Ba4Sb6O19 [I23, #197], Si_Sb center by r2SCAN with HSE06 band edges (remark: further charges may be stable) → zero phonon line (electron capture at charge 0) 1.40 eV, relaxation energy (electron capture at charge 0) 0.86 eV, mean phonon energy (electron capture at charge 0) 25 meV, lower bound on the Huang Rhys factor (electron capture at charge 0) 35.0, classical barrier to nonradiative capture (electron capture at charge 0) 0.09 eV, emission peak if radiative (electron capture at charge 0) 0.54 eV
BaBiSbO6 [P-31c], Nd on Bi's site, in equilibrium with the phases into which the crystal would decompose by r2SCAN with HSE06 band edges → formation energy with Fermi level at valence band top (charge +2) 2.01 eV, formation energy with Fermi level at valence band top (charge 0) 3.92 eV, formation energy with Fermi level at valence band top (charge -1) 5.50 eV, formation energy with Fermi level at valence band top (charge -2) 7.87 eV
Fe2CaCl6 [C2/m, #12] by r2SCAN+U+rVV10 → calculated band gap 2.8 eV
CrSr2BaF8 [P-1, #2] by r2SCAN+U → quadrupole coupling size (Sr) 23.9 MHz, highest NQR line (Sr) 3.90 MHz, field gradient Vzz (Cr) 1.82 ×10²¹ V/m², field gradient's asymmetry (Cr) 0.43, quadrupole coupling size (Cr) 6.60 MHz, highest NQR line (Cr) 3.40 MHz